Task: estimate the HSE06 result for Ag4ScGaB2S8 (#5).
Answer: calculated direct band gap 3.052 eV